Calculated properties

compound	symmetry	case	method	share of the heat-carrying phonons' scattering that is by four-phonon collisions at 300 K by the Boltzmann equation in r2SCAN [%]	free path beyond which half of the heat is carried at 300 K by the Boltzmann equation in r2SCAN [nm]
Cd1 Mn3 S3 Se1	P3m1, #156	temperature: 300	r2SCAN	22.2	46.2
Cs1 F4 Mo1	P2₁/c, #14	temperature: 300	r2SCAN	17.6	10.7